When the magnesium scandium chloride MgScCl4 (P-3m1) is calculated with r2SCAN+rVV10, the conventional cell volume is 264.0 Å³, the number of atoms in the cell is 12 and the volume per atom is 22.00 Å³.

When InAlO3 (P63/mmc) is calculated with r2SCAN meta-GGA, the unit cell volume (Z = 2) is 108.7 Å³.

When the yttrium hafnium nitride Y4HfN5 (I4/m) is calculated with r2SCAN meta-GGA, the volume of the unit cell (20 atoms) is 277.6 Å³.

We ran SevenNet-0 (machine-learned potential) on Ba2BiTaO6 (C2/m) and found that its volume of the conventional unit cell is 324.8 Å³ and its number of formula units Z is 2.

When TlLiP2S6 (P312) is calculated with optB86b-vdW, the unit cell volume is 214.9 Å³, the number of atoms in the cell is 10 and the volume per atom is 21.49 Å³.

We ran PET-OMat-S (machine-learned potential) on LaAlGe (lanthanum aluminum germanide) (I41md) and found that its unit cell volume (12 atoms) is 284.0 Å³ and its volume per atom is 23.67 Å³.

When AgKGeO3 (C2/c) is calculated with DFT (PBEsol), the unit cell volume (Z = 4) is 365.9 Å³.

We ran optB88-vdW on Zn2GeO4 (Cmmm) and found that its cell volume V is 152.6 Å³ and its number of formula units Z is 2.